Simulation summary

Within DFT-r2SCAN, HfV2TiSi8 (space group Cm) is found to have a conventional cell volume of 337.3 Å³ and a number of formula units Z of 2.
tetragonal strontium hafnate (space group I4/mcm, #140) was studied in DFT-PBEsol, where its cell volume V equals 268.8 Å³ and its number of atoms in the cell equals 20.
Zn₆As₃BrCl₂ (space group P31m, #157) was studied in r²SCAN+D3(BJ), where its unit cell volume (Z = 1) equals 287.2 Å³ and its volume per atom equals 23.93 Å³.
Within DFT-r2SCAN, Sr₇Sb₄ (space group C2/m, #12) is found to have a unit-cell volume (Z = 2) of 856.2 Å³.
V₃AgO₆ (space group P2, #3) was studied in PBE+U, where its unit-cell volume equals 296.4 Å³, its number of formula units Z equals 2 and its volume per atom equals 14.82 Å³.
Within r²SCAN+rVV10, MoReCl₇ (space group C2/m, #12) is found to have a cell volume (Z = 4) of 856.1 Å³.
In2AlSb3 (space group P-3m1) was studied in PET-MAD-S 1.6 (machine-learned potential), where its unit-cell volume (6 atoms) equals 159.2 Å³.
Within DFT-r2SCAN, HfTaNbC₃ (space group Imm2, #44) is found to have a volume of the conventional unit cell (Z = 2) of 138.7 Å³.
Sn4Ge10SiC (space group Pm) was studied in PET-OMAD-S (machine-learned potential), where its unit-cell volume (Z = 1) equals 376.5 Å³.
AlCdZr₂Ni₄In₂ (space group Amm2, #38) was studied in MACE-MPA-0 (machine-learned potential), where its unit cell volume equals 337.3 Å³ and its number of formula units Z equals 2.
Within DFT-r2SCAN, Fe₃Pd₄ (space group I4/mmm, #139) is found to have a cell volume of 196.0 Å³, a number of formula units Z of 2 and a volume per atom of 14.00 Å³.
Within PET-MAD-S 1.6 (machine-learned potential), La₃Pd₂Pt₂Ga₄ (space group Immm, #71) is found to have a volume of the conventional unit cell (22 atoms) of 472.2 Å³ and a volume per atom of 21.46 Å³.
ScWC₂ (space group P6₃/m, #176) was studied in DFT-r2SCAN, where its unit-cell volume (56 atoms) equals 623.8 Å³.
Within vdW-DF-cx, copper aluminate spinel is found to have a volume of the unit cell of 532.0 Å³, a number of atoms in the cell of 56 and a volume per atom of 9.500 Å³.
Within DFT-HSE06, La2Zn2Al4SiGe (space group Amm2) is found to have a unit-cell volume (20 atoms) of 395.1 Å³.
PbSnCO (space group P3m1, #156) was studied in DFT (LDA), where its unit-cell volume equals 72.48 Å³ and its number of atoms in the cell equals 4.
Bi₃AsS₃Te₃ (space group Pm, #6) was studied in PET-OMat-S+D3(BJ) (machine-learned potential), where its unit cell volume (10 atoms) equals 280.6 Å³ and its volume per atom equals 28.06 Å³.
Within DFT-PBEsol, Li2GeS3 (space group Cc) is found to have a cell volume V (Z = 4) of 479.2 Å³ and a volume per atom of 19.97 Å³.
Within DFT (LDA), calcium metasilicate (CaSiO₃) (space group Imma, #74) is found to have a volume of the unit cell (20 atoms) of 178.2 Å³.
Within DFT-r2SCAN, Sr₂GdPaO₆ (space group Fm3̄m, #225) is found to have a unit-cell volume of 676.0 Å³, a number of atoms in the cell of 40 and a volume per atom of 16.90 Å³.
Within DFT (LDA), HfWTa₂Si₄ (space group Pm, #6) is found to have a conventional cell volume (8 atoms) of 119.4 Å³.
Within DFT-PBE, bismuth oxide (Bi₂O₃) (space group P4₂/nmc, #137) is found to have a volume of the conventional unit cell of 359.6 Å³ and a number of atoms in the cell of 20.
Within r²SCAN+rVV10, Y₅Hg₃ (space group P6₃/mcm, #193) is found to have a volume of the conventional unit cell of 436.2 Å³, a number of atoms in the cell of 16 and a volume per atom of 27.26 Å³.
Within DFT-HSE06, MgPtSn (space group F-43m) is found to have a unit cell volume of 249.2 Å³ and a number of formula units Z of 4.
V2BeB6 (space group P6/mmm) was studied in DFT-PBE, where its volume of the unit cell equals 69.48 Å³, its number of atoms in the cell equals 9 and its volume per atom equals 7.720 Å³.
ScTi₂Zn₉ (space group R3̄m, #166) was studied in DFT-r2SCAN, where its conventional cell volume (hexagonal axes, Z = 3) equals 545.0 Å³.
Within PET-OMat-S (machine-learned potential), Ti₃W₃CN₅ (space group P3m1, #156) is found to have a unit cell volume (Z = 1) of 120.5 Å³ and a volume per atom of 10.04 Å³.
Within DFT (LDA), InAlTe2 (space group C2/m) is found to have a unit-cell volume of 214.1 Å³ and a number of formula units Z of 2.
V₃Mo (space group Fm3̄m, #225) was studied in DFT-PBEsol, where its cell volume (16 atoms) equals 215.4 Å³.
Within B3LYP, NaScTi₁₅O₃₂ (space group Pmm2, #25) is found to have a unit cell volume of 731.6 Å³ and a number of formula units Z of 1.
silver chromium disulfide (AgCrS₂) (space group R3m, #160) was studied in SevenNet-l3i5 (machine-learned potential), where its unit cell volume (hexagonal axes) equals 221.7 Å³ and its number of atoms in the cell equals 12.
Within DFT-r2SCAN, VAgZn₂ (space group P4/mmm, #123) is found to have a volume of the unit cell of 57.88 Å³, a number of atoms in the cell of 4 and a volume per atom of 14.47 Å³.